DFT results

1. Ti₃Co (I4̄2m): r2SCAN meta-GGA mean Ti Bader volume 13.2 Å3, mean Co Bader volume 21.2 Å3
2. CaIrIn (P6̄2m): r2SCAN meta-GGA mean Ca Bader volume 13.3 Å3, mean Ir Bader volume 30.2 Å3, mean In Bader volume 21.1 Å3
3. FrEuF₃ (Pm3̄m): r2SCAN meta-GGA mean Fr Bader volume 40.2 Å3, mean Eu Bader volume 18.5 Å3, mean F Bader volume 17.4 Å3
4. DyCu(TeO₃)₂Cl (P2₁/c): r²SCAN+U mean Dy Bader volume 13.0 Å3, mean Cu Bader volume 10.7 Å3, mean Te Bader volume 20.6 Å3, mean Cl Bader volume 32.3 Å3, mean O Bader volume 14.1 Å3